First-principles data

According to r2SCAN+rVV10, TlLuTe2 in #166 has a shear modulus of 23.2 GPa, a Young's modulus of 57.8 GPa, a Poisson ratio of 0.24, a density of 7.99 g/cm³, a hydrostatic bulk modulus of 37.6 GPa and a universal anisotropy index of 1.3. Experiment gives it a density of 7.73 g/cm³ (α-NaFeO2 type, X-ray density).
At the r²SCAN level, KWO3 in #63 shows a shear modulus of 59 GPa and a Young's modulus of 152 GPa.
According to r²SCAN, Ca6PtO8 in #225 has a shear modulus of 67.5 GPa, a Young's modulus of 169 GPa, a Poisson ratio of 0.25, a density of 4.44 g/cm³, a hydrostatic bulk modulus of 113 GPa and a universal anisotropy index of 0.16.
According to r²SCAN, Ta2Si in #140 has a shear modulus of 124 GPa, a Young's modulus of 315 GPa, a Poisson ratio of 0.27, a density of 13.5 g/cm³, a hydrostatic bulk modulus of 229 GPa and a universal anisotropy index of 0.18. In the lab, it shows a density of 13.554 g/cm³ (X-ray).